formula, space group, theory, 400–700 nm absorption cross section per volume of a sphere in water in the small-particle limit [μm²/μm³], 700–1350 nm absorption cross section per volume of a sphere in water in the small-particle limit [μm²/μm³]
Y₂OS, "P4/nmm, tetragonal", DFT-r2SCAN, 35, 7.8